Simulation summary

DFT (PBEsol) run on hexagonal Ta2S3 (P6322, #182), niobium substitutional on tantalum (Nb_{Ta}) (site 1 of 3), 1 out of 24 finished: electronic DOS in a window of about ±0.4 eV centered on the Fermi energy = 0.439 states/eV per atom
DFT (r2SCAN) run on monoclinic Cu2IrO5 (C2/c, #15) finished: maximum spin moment within an atomic sphere = 0.67 μB, stabilization energy of the best altermagnetic state over the best competing magnetic state = -5.6 meV per magnetic atom